Calculations on Si2H12B2N2 in P2_1/c with rVV10 yield a unit cell volume of 332.3 Å³ and a number of formula units Z of 2.
Calculations on InHgAsSe in Cm with HSEsol yield a unit cell volume (Z = 2) of 223.4 Å³ and a volume per atom of 27.93 Å³.
With hybrid DFT (HSE06), we obtain for MoZr5 in C2/m a unit cell volume of 263.2 Å³ and a number of atoms in the cell of 12.
Calculations on PbTeI2 in P2_1/m with r²SCAN+rVV10 yield a unit cell volume of 377.7 Å³ and a number of atoms in the cell of 8.
With DFT (r2SCAN), we obtain for CoAgCuBr4 in I-4 a unit cell volume (14 atoms) of 388.5 Å³.
With r²SCAN+rVV10, we obtain for Ta4SnCo2Se12 in C2/m a unit cell volume of 849.3 Å³ and a number of formula units Z of 2.
Calculations on InTeCl in Pnnm with r²SCAN+rVV10 yield a unit cell volume (12 atoms) of 383.3 Å³.
Calculations on ZnMg3Te4 in P-43m with r²SCAN+rVV10 yield a unit cell volume of 256.3 Å³, a number of formula units Z of 1 and a volume per atom of 32.04 Å³.
With hybrid DFT (HSE06), we obtain for X2-Y2SiO5 a unit cell volume (64 atoms) of 860.8 Å³.
Calculations on In2Sc3YN6 in Pmm2 with DFT (PBE) yield a unit cell volume of 151.2 Å³ and a number of atoms in the cell of 12.
Calculations on TiHgCu2S4 in I-42m with WC yield a unit cell volume (16 atoms) of 318.6 Å³.
Calculations on CoPd in R-3m with DFT (r2SCAN) (remark: not the ground state) yield a unit cell volume (hexagonal axes, 6 atoms) of 80.02 Å³ and a volume per atom of 13.34 Å³.
Calculations on In2TeS in Ima2 with DFT (PBEsol) yield a unit cell volume of 443.5 Å³, a number of formula units Z of 4 and a volume per atom of 27.72 Å³.
Calculations on LaCoGa6 in P4/mmm with DFT (r2SCAN) yield a unit cell volume (Z = 1) of 143.3 Å³ and a volume per atom of 17.91 Å³.
With PET-OMat-S (machine-learned potential), we obtain for wurtzite CdTe a unit cell volume of 145.5 Å³ and a number of atoms in the cell of 4.
With GFN1-xTB (tight binding), we obtain for Ru9Re in P-6m2 a unit cell volume (Z = 1) of 142.4 Å³.
Calculations on Sr2FeNbO6 in P4/mmm with DFT (r2SCAN) yield a unit cell volume (Z = 1) of 126.6 Å³ and a volume per atom of 12.66 Å³.
Calculations on alpha-Al3Y with DFT (PBE) yield a unit cell volume (8 atoms) of 157.9 Å³.
Calculations on MnNi2 in P-3m1 with DFT (r2SCAN) (remark: not the ground state; doubtful) yield a unit cell volume of 35.03 Å³ and a number of atoms in the cell of 3.
With hybrid DFT (HSE06), we obtain for Ga2BaGeS6 in P1 a unit cell volume of 239.0 Å³ and a number of atoms in the cell of 10.
Calculations on SnPtTa6 in Pm-3 with DFT (PBEsol) yield a unit cell volume of 140.5 Å³ and a number of formula units Z of 1.
Calculations on Sc2WTe5 in P-1 with r²SCAN+rVV10 yield a unit cell volume (Z = 8) of 1834 Å³.
With DFT (PBEsol), we obtain for cubic perovskite ScLaO3 a unit cell volume (Z = 1) of 65.39 Å³.
With DFT (r2SCAN), we obtain for NiKS2 in I-42d a unit cell volume (16 atoms) of 371.7 Å³.